Simulation summary

Calculations on In9Y2La [P4/mmm] with r2SCAN yield an average volume per atom of 25 Å3/atom.